First-principles data

Crystal	Space group	Case	Functional	Remark	Result
RhZnSr2O5	Cmc21	-	r2SCAN shifted to the HSE06 gap	-	refractive index at long wavelengths 2.54; electronic permittivity 6.48; birefringence at long wavelengths 0.795; birefringence at 589 nm 2.246; onset of direct absorption at 1 per μm 1.56 eV; calculated onset above band gap 0.10 eV
ZrHf3O8	P1	-	r²SCAN	signs depend on the cell's orientation	piezoelectric stress coefficient (e31) -0.02 C/m²; piezoelectric stress coefficient (e32) -0.05 C/m²; piezoelectric stress coefficient (e33) -0.03 C/m²; piezoelectric stress coefficient (e34) -0.29 C/m²; piezoelectric stress coefficient (e35) 0.01 C/m²; piezoelectric stress coefficient (e36) 0.02 C/m²
Ta2V3Mo3	Immm	-	r²SCAN	-	interband ε2 (3 eV) 21; interband ε2 (5 eV) 16
CoGeS	P21	-	r²SCAN	-	nearest neighbours (Co–S) 2.15 Å; nearest neighbours (Co–Ge) 2.31 Å
TlIBr5	P-1	-	r2SCAN+rVV10	-	field gradient Vzz (Tl) -49.8 ×10²¹ V/m²; field gradient's asymmetry (Tl) 0.29
Zn11Ba3	Immm	-	r²SCAN	-	states at the Fermi level per eV per atom of its element (Ba 5d) 0.97; states at the Fermi level per eV per atom of its element (Zn 3d) 0.007
Ge4MoO11	P-1	-	HSE06	-	calculated least direct gap 3.32 eV; calculated band gap with spin-orbit coupling 3.27 eV
Ir6Hf2B	Fm-3m	-	WC	doubtful: it includes the strain energy of another functional's geometry	energy of formation -0.86 eV per atom
MnSrK2Cl6	P21/c	-	r2SCAN+U+rVV10	-	quadrupole coupling size (Sr) 4.25 MHz; highest NQR line (Sr) 0.671 MHz; field gradient Vzz (Mn) 0.60 ×10²¹ V/m²; field gradient's asymmetry (Mn) 0.31; quadrupole coupling size (Mn) 4.75 MHz; highest NQR line (Mn) 1.40 MHz
Ir2PdS4	Pnma	-	r²SCAN	-	gap slope with pressure 0.6 meV/GPa; calculated gap slope with log volume -0.09 eV; calculated least direct gap slope with log volume -0.10 eV; hydrostatic bulk modulus 135 GPa
AlIn3O6	P-6m2	uniaxial ε_[11-20] = +1.6%, ε_⊥ = 0	HSE06	-	calculated band gap 2.66 eV
Cr2MnSe4	C2/m	-	r²SCAN	-	density 5.50 g/cm³; energy above competing phases 27 meV/atom; cohesive energy 3.77 eV/atom